Calculated properties

Crystal; Space group; Method; Unit cell volume (38 atoms) [Å³]; Volume per atom [Å³]
Nb2O2(Se2O5)(SeO3)2; P1; r2SCAN+rVV10; 533.5; 14.04